r2SCAN+rVV10 run on FrCaBr3 (Pm-3m) finished: energy above hull = 0.0 meV/atom, density = 4.57 g/cm³, formation energy with spin-orbit coupling = -2.236 eV/atom
r2SCAN+U run on Fr2NaNpCl6 (Fm-3m) finished: energy above hull = 0.0 meV/atom, density = 4.59 g/cm³
r2SCAN+rVV10 run on cesium calcium chloride (Cs2Ca3Cl8) (C2/m, No. 12) finished: energy above hull = 57 meV/atom, cohesive energy = 4.10 eV/atom, density = 2.45 g/cm³
r2SCAN+rVV10 run on RbHg2TcBr8 (P-1) finished: energy above hull = 62 meV/atom, cohesive energy = 2.50 eV/atom, density = 5.44 g/cm³, formation energy with spin-orbit coupling = -0.759 eV/atom